* orthorhombic ZrGe2O6 (#21): rigid-ion Morse (force field) conventional cell volume 364.0 Å³, number of formula units Z 2
* rhombohedral La2BiS (#166): r²SCAN+rVV10 unit cell volume (hexagonal axes, Z = 3) 366.1 Å³, volume per atom 30.51 Å³
* hexagonal GaBS2 (#187): LDA conventional cell volume (8 atoms) 132.1 Å³
* tetragonal Mg2CuO2Cl2 (#139): r²SCAN unit cell volume (Z = 2) 216.7 Å³
* monoclinic InGa3As4 (#6): PBEsol volume of the conventional unit cell (8 atoms) 191.9 Å³
* tetragonal Cu8Ga (#139): r²SCAN unit cell volume 211.5 Å³, number of atoms in the cell 18, volume per atom 11.75 Å³
* monoclinic ScGaTi2NbSbO12 (#8): r²SCAN unit-cell volume (Z = 2) 397.4 Å³, volume per atom 11.04 Å³
* triclinic Cu2GeO5 (#2): r²SCAN unit-cell volume 328.6 Å³, number of atoms in the cell 32
* orthorhombic Mn3B (#63): r²SCAN unit-cell volume (16 atoms) 172.2 Å³
* monoclinic Ba3Pb5Si4O16 (#6): MACE-MPA-0 (machine-learned potential) conventional cell volume (28 atoms) 473.6 Å³
* cubic Li6PO5I (#216): MACE-MPA-0 (machine-learned potential) volume of the unit cell 626.6 Å³, number of formula units Z 4
* orthorhombic Ge4SSeTe2 (#65): PET-OMAD-S (machine-learned potential) unit cell volume (16 atoms) 371.0 Å³
* Mg2LaZnP3 (P63/mmc): r²SCAN+SOC unit cell volume (14 atoms) 318.2 Å³, volume per atom 22.73 Å³
* orthorhombic BaSrCa2Zn2N4 (#38): PBEsol volume of the conventional unit cell 364.0 Å³, number of atoms in the cell 20
* orthorhombic Ag2CdSiSe4 (#39): MACE-MPA-0 (machine-learned potential) unit cell volume (Z = 4) 853.0 Å³
* trigonal Cd2ZnSTe2 (#156): PET-OMat-S (machine-learned potential) unit-cell volume (Z = 1) 184.5 Å³
* monoclinic Pd2Au2MoTe5 (#12): r²SCAN+rVV10 unit-cell volume (Z = 4) 914.8 Å³, volume per atom 22.87 Å³
* hexagonal CaLaPd4Ge2 (#187): PET-OMat-S (machine-learned potential) volume of the unit cell (8 atoms) 163.1 Å³
* C6F8O4 (P-1): rVV10 cell volume 213.5 Å³, number of atoms in the cell 18
* hexagonal Nb12Al4SiC6P (#174): r²SCAN cell volume (24 atoms) 342.5 Å³
* monoclinic Pd8BiP3 (#8): HSE06 unit-cell volume (Z = 2) 380.8 Å³
* GeCO4 (F-43m): PBEsol conventional cell volume 359.1 Å³, number of formula units Z 4
* K2La2O(BO3)2 (P21/c): r²SCAN cell volume 736.8 Å³, number of atoms in the cell 52
* hexagonal NbFe6Ga6 (#191): r²SCAN cell volume V 177.5 Å³, number of atoms in the cell 13